| Crystal | Symmetry | System | Functional | Result |
|---|---|---|---|---|
| hexagonal AlGa₃Se₄ | P6₃mc, hexagonal | - | r2SCAN+rVV10 shifted to the HSE06 gap | calculated absorption threshold measured from the band-gap energy 0.54 eV; photon energy at which the direct absorption coefficient reaches 10 μm⁻¹ 3.51 eV; α at 589 nm (direct transitions only) 0.24 per μm; ideal solar cell efficiency η (thickness L = 0.5 μm, direct absorption) 11.7 % |
| orthorhombic SrBi₂Ta₂O₉(100) covered by cubic NaCl(100) | - | - | r2SCAN+rVV10 with HSE06 band edges | valence-band offset (NaCl minus SrBi₂Ta₂O₉) -0.380 eV; conduction-band offset (NaCl minus SrBi₂Ta₂O₉) 2.57 eV |
| orthorhombic Ag₂YSb₂ | Cmcm, orthorhombic | - | r2SCAN | real part ε1 of the complex permittivity for 633 nm light 0.52; imaginary relative permittivity (2nk) at 633 nm 14 |
| rhombohedral Zn₂LaCa₂Si₂ | R3̄m, rhombohedral | - | r2SCAN+rVV10 | vertical distance between the top and bottom atoms of a layer 8.33 Å; lattice strain on going from bulk to free-standing monolayer 0.2 %; interlayer distance in the bulk crystal 11.86 Å; shortest distance between atoms in adjacent layers 4.16 Å |
| orthorhombic Cu₁₄PdAs | Amm2, orthorhombic | - | r2SCAN | product of resistivity and electron mean free path along the least favourable axis 13.3 ×10⁻¹⁶ Ω m² |
| MgSc6S8 | Fm-3m | - | r2SCAN | unscreened Drude ħω_p 4.60 eV; lowest plasmon frequency 2.04 eV; width of the transparency window above the plasmon 1.21 eV; plasmonic figure of merit −ε′/ε″ at 633 nm 0.50; opaque-surface solar absorptance α_sol 53 %; light transmittance τv of a 10 nm layer 92 % |
| triclinic C₆H₁₁NSe₅ | P1, triclinic | - | r2SCAN+D3(BJ) | crystal density 2.791 g/cm^3; average nearest-neighbor distance ⟨dNN⟩ 1.268 Å; a 6.349 Å; cell length b 6.789 Å; unit-cell parameter c 7.423 Å; d_avg (Se site to first-shell neighbours) 1.620 Å |
| cubic ScNiSb(100) covered by cubic InAs(100), lattice match 3 | - | - | r2SCAN+rVV10 with HSE06 band edges | valence-band offset (InAs minus ScNiSb) -0.640 eV; conduction-band offset (InAs minus ScNiSb) -0.710 eV |
| trigonal Ga₃InTe₂S₂ | P3m1, trigonal | shear strain of +1.12% between the [11̄00] and [112̄0] directions | r2SCAN+D3(BJ) | softest optical mode frequency at q = 0 (negative if unstable) 19.55 1/cm |
| Nb3Mo3Al2 | R32 | - | r2SCAN | mean Bader charge on niobium atoms 0.41 e; mean Bader charge on molybdenum atoms -0.65 e; mean Bader charge on aluminum atoms 0.37 e |
| monoclinic MnSbTe | P2₁/c, monoclinic | - | r2SCAN+rVV10 | plasma energy 2.05 eV; vF,rms 4.17 ×10⁵ m/s; λ × ρ0 55.3 ×10⁻¹⁶ Ω m²; minimum plasma frequency 1.79 eV; maximum plasma frequency 2.43 eV; figure of merit ρλ along the optimal transport axis 43.3 ×10⁻¹⁶ Ω m² |
| hexagonal Te₂Se | P6₃mc, hexagonal | - | r2SCAN + SOC | valence-band spin-splitting energy 87 meV; conduction-band spin splitting 150 meV; conduction-band spin-splitting constant α 2.3 eV Å |